Task: estimate the r2SCAN result for HfWRuC (space group P-6m2).
Answer: bulk resistivity at room temperature 35 μΩ-cm